Computed values

r2SCAN meta-GGA gives InAlO$_{3}$ in R3c a unit-cell volume (hexagonal axes, Z = 6) of 305.3 Å³. rev-vdW-DF2 gives BiGaAs2 in R3m a cell volume (hexagonal axes) of 311.0 Å³ and a number of formula units Z of 3. r2SCAN meta-GGA gives Ti$_{4}$Pd$_{2}$N$_{3}$ in P$\bar{3}$m1 a cell volume (Z = 1) of 104.0 Å³. r2SCAN meta-GGA predicts that Ni$_{5}$Sc$_{3}$La$_{2}$ in Cmcm has a volume of the conventional unit cell of 747.6 Å³ and a number of formula units Z of 4.